{"compound": "T′-phase lanthanum cuprate", "method": "DFT-r2SCAN", "unit cell volume [Å³]": 200.7, "number of formula units Z": 2, "volume per atom [Å³]": 14.34}
{"compound": "GeBiSbS4", "space_group": "I-4m2", "method": "DFT-PBE", "unit cell volume (Z = 2) [Å³]": 339.7}
{"compound": "matlockite-type BaFCl", "space_group": "P4/nmm, tetragonal", "method": "DFT-PBE", "unit cell volume (Z = 2) [Å³]": 143.4}
{"compound": "Mo₃Zr₃GeC₅", "space_group": "R3m, rhombohedral", "method": "DFT-PBEsol", "unit cell volume (hexagonal axes) [Å³]": 439.6, "number of formula units Z": 3}
{"compound": "Al₃Ga₄NAs₆", "space_group": "R3m, rhombohedral", "method": "DFT-PBEsol", "unit cell volume (hexagonal axes, Z = 3) [Å³]": 889.5}
{"compound": "CrW₄Nb₃", "space_group": "P4/mmm, tetragonal", "method": "DFT-r2SCAN", "unit cell volume (8 atoms) [Å³]": 128.5}
{"compound": "half-Heusler TiIrAs", "space_group": "F-43m", "method": "DFT-r2SCAN", "unit cell volume (Z = 4) [Å³]": 205.4}
{"compound": "Ti₆Zr₂GdBa₇O₂₃N", "space_group": "Cm, monoclinic", "method": "DFT-r2SCAN", "unit cell volume [Å³]": 1078, "number of atoms in the cell": 80, "volume per atom [Å³]": 13.47}